Calculated properties

Q: What does HSE06+SOC give for BaAg₂SnSe₂S₂ in C2?
A: The undoped conductivity σ divided by scattering time τ at 600 K is 5.8e-05 ×10¹⁸ per Ω m s and the undoped conductivity σ divided by scattering time τ at 900 K is 0.0037 ×10¹⁸ per Ω m s.

Task: estimate the r²SCAN+rVV10 result for Sr₃GeS₄ in Pmm2.
Answer: V/N 26 Å3/atom

Q: What does r2SCAN meta-GGA give for vanadium platinum arsenide (V₆PtAs) in Pm-3?
A: The DOS at E_F with SOC is 1.18 per eV per atom.

Q: What does HSE06 hybrid DFT give for ordered MgS₀.₈Te₀.₂ in I-4?
A: The calculated electronic band gap is 3.8 eV.

Task: estimate the HSE06 hybrid DFT result for an interstitial hydrogen atom in SI₂O₆ in C2/c.
Answer: transition level ε(−1/+1) measured from the VBM 1.98 eV and transition level ε(−1/+1) measured down from the CBM 1.10 eV

Q: What does MACE-MPA-0 (machine-learned potential) give for thallium silver sulfide (TlAgS) in P-6m2?
A: The V/N is 26 Å3/atom.

Q: What does r²SCAN+U shifted to the HSE06 gap give for gallium titanium fluoride (Ga₂TiF₈) in C2/m?
A: The refractive index at 23° from [001] at a wavelength of 589 nm is 1.70, the refractive index at 589 nm in a direction 26° from the a axis is 1.72 and the refractive index along the b axis at 589 nm is 1.88.

Task: estimate the r2SCAN meta-GGA result for intermetallic Y₃Pt₂Zn₄ in C2/m.
Answer: reflectivity (450 nm) 43 %, reflectivity (550 nm) 62 %, reflectivity (633 nm) 67 % and reflectivity (650 nm) 67 %

Q: What does r2SCAN meta-GGA give for ordered BaMg₂.₅Zn₁.₅ in Ibam?
A: The n(Ba 5p) per atom summed over filled states is 6.0, the occupied Ba 5p band center relative to the Fermi level is -13.90 eV, the n(Zn 3d) per atom summed over filled states is 10 and the occupied Zn 3d band center relative to the Fermi level is -7.27 eV.

Task: estimate the HSE06 hybrid DFT result for CsHg₂NbMo₂Te₂Se₄ in Cm.
Answer: calculated electronic band gap 1.1 eV

Measurements on GdVO4 (I41/amd) find a density of 5.47 g/cm³ (single crystal).
Q: What does HSE06 hybrid DFT give for zircon-type GdVO₄?
A: The calculated smallest direct band-gap energy E_g,dir is 4.62 eV, the ρ_calc is 5.48 g/cc and the formation energy with respect to competing phases is -209 meV/atom.

Task: estimate the r2SCAN meta-GGA result for intermetallic Sr₂Mg₃ in Fdd2.
Answer: single-crystal elastic constant C44 9.7 GPa, single-crystal elastic constant C55 9.4 GPa and single-crystal elastic constant C66 15.2 GPa

Task: estimate the r2SCAN meta-GGA result for tantalum arsenide (TaAs) in I4₁md.
Answer: rigidity modulus 104 GPa and tensile modulus 264 GPa

Task: estimate the r2SCAN meta-GGA result for ZrAl2Si in I-4m2.
Answer: mean Bader charge on zirconium atoms 0.91 e, mean Bader charge on aluminum atoms 0.39 e and mean Bader charge on silicon atoms -1.69 e

Q: What does r2SCAN meta-GGA give for garnet-type Na₃Sc₂V₃O₁₂?
A: The average atomic basin volume of sodium from Bader analysis is 8.4 Å3, the average atomic basin volume of scandium from Bader analysis is 8.3 Å3, the average atomic basin volume of vanadium from Bader analysis is 7.4 Å3 and the average atomic basin volume of oxygen from Bader analysis is 15.4 Å3.

Task: estimate the HSE06 hybrid DFT result for rubidium holmium tin telluride (RbHoSnTe₃) in P2₁/m (remark: 4f levels left out).
Answer: calculated smallest direct band-gap energy E_g,dir 1.38 eV, calculated E_g (with SOC) 1.24 eV and calculated lowest direct bandgap including spin-orbit interaction 1.25 eV